Simulation summary

## B2 nickel monoaluminide
HISS results
remark: without LO-TO splitting
highest-frequency Γ mode without LO–TO splitting: 298 cm-1